Simulation summary

Within r2SCAN with HSE06 band edges, a native Hf interstitial (Hf(i)) in monoclinic HfO2 (remark: further charges may be stable) is found to have a (0/+) defect level above the top of the valence band of 4.73 eV and a (0/+) defect level below the bottom of the conduction band of 0.96 eV.